According to DFT-PBE, GeSi4C5 in P3m1 has a unit cell volume of 108.3 Å³ and a number of formula units Z of 1. According to TM, MoCu in P63/mmc has a cell volume (4 atoms) of 59.71 Å³ and a volume per atom of 14.93 Å³. According to DFT-PBEsol, hexagonal diamond Si has a cell volume of 80.43 Å³ and a number of atoms in the cell of 4. At the DFT-PBEsol level, AlNbTiC in P-6m2, #187 shows a cell volume V (Z = 2) of 111.3 Å³. At the DFT-r2SCAN level, Np3AgLi2S8 in R3m, #160 shows a unit cell volume (hexagonal axes, Z = 3) of 1013 Å³ and a volume per atom of 24.11 Å³. According to PET-OMat-S (machine-learned potential), B2NP in P3m1 has a cell volume (Z = 3) of 105.0 Å³. According to PET-OMat-S (machine-learned potential), B2 AuMg in Pm-3m, #221 has a unit-cell volume of 36.09 Å³, a number of formula units Z of 1 and a volume per atom of 18.04 Å³. At the r2SCAN+rVV10 level, Li2CeSe3 in Cmmm shows a conventional cell volume of 295.9 Å³ and a number of formula units Z of 2.